Ca2Ge in Pnma by PBE0 => conventional cell volume 337.4 Å³, number of formula units Z 4, volume per atom 28.12 Å³